{"formula": "Mn2CoB2 (manganese cobalt boride)", "sg": "Cmmm", "xc": "r²SCAN", "mass density [g/cc]": 6.89, "signed distance to the hull of all other phases (positive above) [meV/atom]": 39, "E_coh [eV per atom]": 5.09, "electronic density of states at the Fermi level N(E_F) [per eV per atom]": 0.34}
{"formula": "C14 GdRu2", "xc": "r²SCAN", "principal EFG component V_zz at the Gd site [×10²¹ V/m²]": -1.30, "EFG asymmetry parameter η at the Gd site": 0.00, "absolute value of the nuclear quadrupole coupling constant of gadolinium [MHz]": 40.0, "highest zero-field quadrupole resonance frequency of the Gd nuclei [MHz]": 20.0}
{"formula": "3R-WS2", "sg": "R3m", "xc": "HSE", "calculated band-gap energy [eV]": 1.56, "measured": "optical gap 2.07 eV (3R)"}
{"formula": "Sr2Ir3ZnSb4 (strontium iridium zinc antimonide)", "sg": "P-4m2", "xc": "r²SCAN", "mass density [g/cc]": 9.55}
{"formula": "ordered Mg0.25Zn0.75S", "sg": "I-42m", "case": "N_S defect", "xc": "r²SCAN with HSE06 band edges", "remark": "further charges may be stable", "emission FWHM at room temperature for electron capture in charge state 0 [eV]": 0.42}
{"formula": "SrAgF4", "sg": "I4/mcm", "xc": "r²SCAN", "principal EFG component V_zz at the F site [×10²¹ V/m²]": 9.49, "EFG asymmetry parameter η at the F site": 0.13}
{"formula": "Na2ZnSiO4 (sodium zinc orthosilicate)", "sg": "Pc", "case": "temperature: 300, mass of: Si, mass: 72.6", "xc": "Boltzmann equation in r²SCAN, with Si's mass set to 72.6", "κ_l,avg (300 K, BTE, r2SCAN, mass of one element modified) [W m-1 K-1]": 5.40, "r2SCAN Boltzmann-transport lattice thermal conductivity κ_l along the best-conducting direction at room temperature after mass substitution on one element [W m-1 K-1]": 6.75, "κ_lat along the lowest-conductivity axis (T = 300 K, BTE, r²SCAN, mass of one atomic species changed) [W m-1 K-1]": 4.30, "lattice thermal conductivity anisotropy κ_max/κ_min at room temperature with one element's mass changed (BTE, r2SCAN)": 1.57, "direction-averaged κ_L at room temperature without isotope scattering (r2SCAN phonon BTE, modified atomic mass for one element) [W m-1 K-1]": 5.43, "mean relative phonon linewidth at room temperature (BTE, r2SCAN, one element's mass changed) [%]": 2.62}
{"formula": "Mg-Mn-Cu-Ga compound MgMnCu4Ga2", "sg": "P4/mmm", "xc": "r²SCAN", "remark": "metallic, and in good metals electrons carry most of the heat", "bulk modulus divided by modulus of rigidity": 2.80, "longitudinal sound velocity v_L [km s⁻¹]": 4.77, "shear wave velocity [km s⁻¹]": 2.35, "mean sound velocity v_m [km s⁻¹]": 2.64, "Debye temperature θ_D [K]": 331, "minimum lattice thermal conductivity κ_min [W m-1 K-1]": 0.93}
{"formula": "δ-LiV2O5", "xc": "r²SCAN", "mass density [g/cc]": 3.16, "signed distance to the hull of all other phases (positive above) [meV/atom]": 37, "E_coh [eV per atom]": 5.68}
{"formula": "Cu2WS4 bilayer", "xc": "r²SCAN+rVV10", "remark": "this method failed a lab check: work of separation", "separation work [J m-2]": 0.286}
{"formula": "Ag4Cu3F10 (silver copper fluoride)", "sg": "I4/mmm", "xc": "r²SCAN", "net spin moment [μB per atom]": 0.18}
{"formula": "MgPdInSb3 (magnesium palladium indium antimonide)", "sg": "Imm2", "xc": "r²SCAN+rVV10", "mass density [g/cc]": 5.92, "signed distance to the hull of all other phases (positive above) [meV/atom]": 195, "E_coh [eV per atom]": 3.08, "electronic density of states at the Fermi level N(E_F) [per eV per atom]": 0.39}
{"formula": "Ag6InSb (silver indium antimonide)", "sg": "P4/mmm", "xc": "r²SCAN", "real part of the dielectric constant at a wavelength of 633 nm": -12, "imaginary permittivity ε″ at 633 nm": 14}
{"formula": "Pd-Cu-Al compound Pd6CuAl5", "sg": "Immm", "xc": "r²SCAN", "Im ε_inter at ħω = 3 eV": 4.2, "Im ε_inter at ħω = 5 eV": 5.2}
{"formula": "Rh(111) on HfN(001) (rock salt structure)", "xc": "r²SCAN+rVV10", "remark": "this method failed its lab check", "work of interfacial separation per unit area [J m-2]": 4.40, "work of adhesion (capped at twice the metal surface energy) [J m-2]": 4.40, "wetting angle [degrees]": 50}
{"formula": "Er-Ni-Al compound ErNiAl", "sg": "P-62m", "xc": "r²SCAN", "average net Bader charge per Er atom [e]": 1.44, "average net Bader charge per Ni atom [e]": -2.05, "average net Bader charge per Al atom [e]": 0.61}
{"formula": "SrSn2Se3 (strontium tin selenide)", "sg": "Immm", "xc": "r²SCAN+rVV10", "remark": "has imaginary modes", "minimum phonon frequency (negative if imaginary) [cm-1]": -54, "phonon cut-off frequency ν_max [cm-1]": 186, "zone-center wavenumber ν_LO of the highest longitudinal mode [cm-1]": 186}
{"formula": "ThCu5Sn", "sg": "Pnma", "xc": "r²SCAN", "E_form [eV per atom]": -0.23}
{"formula": "TiSi(110) with an Au(111) overlayer", "xc": "r²SCAN+rVV10", "interface separation energy [J m-2]": 2.61, "shortest film–substrate distance [Å]": 2.43, "junction contact potential [eV]": 1.12}
{"formula": "Sc-Zn-Ga-Al compound ScZnGaAl", "sg": "Pmmm", "xc": "r²SCAN", "Ga 4p PDOS per atom integrated over occupied states": 2.6, "centre of gravity of the occupied Ga 4p states with respect to the Fermi energy [eV]": -3.19, "Al 3p PDOS per atom integrated over occupied states": 2.4, "centre of gravity of the occupied Al 3p states with respect to the Fermi energy [eV]": -3.44}
{"formula": "Ca2Bi2O7 (calcium bismuth oxide)", "sg": "Imma", "case": "(110) facet, top layer a half-occupied layer of O, then O and 2 O", "xc": "r²SCAN", "mean E_surf [J m-2]": 0.81, "E − E_VBM of occupied surface states [eV]": 0.44, "mean direction-averaged surface stress (tensile positive) [N/m]": 3.0}
{"formula": "Ir3Sb/Al2O3 gate stack", "xc": "r²SCAN", "remark": "a learned potential made the glass; this method failed a lab check: effective work function on HfO₂", "eWF [eV]": 4.68}
{"formula": "Mn2ZrS4 (manganese zirconium sulfide)", "sg": "P4122", "case": "300 K", "xc": "r²SCAN", "lattice heat conductivity [W m-1 K-1]": 3.0, "lattice contribution to thermal conductivity in the isotopically pure limit [W m-1 K-1]": 3.0, "phonon thermal conductivity κ_ph in grains of size 100 nm [W m-1 K-1]": 1.7, "phononic thermal diffusivity [mm²/s]": 1.6, "C_V [MJ/(m³ K)]": 1.82, "anharmonic phonon line width in % of frequency (heat-capacity-weighted average)": 3.5}
{"formula": "HgIn4Ge4Si5As6", "sg": "Cc", "xc": "DD-r²SCANH with spin-orbit coupling", "calculated band-gap energy [eV]": 0.84}